Compound & Space group & Method & Vibrational entropy at 50 K [J/(mol K)] & Vibrational entropy at 100 K [J/(mol K)] & Vibrational entropy at 200 K [J/(mol K)] & Vibrational entropy at 298 K [J/(mol K)] & Vibrational entropy at 600 K [J/(mol K)] & Vibrational entropy at 1000 K [J/(mol K)] \\
\hline
Ba2ReO5 & Pnma & r2SCAN & 24.8 & 72.0 & 151.2 & 212.0 & 336.0 & 434.4 \\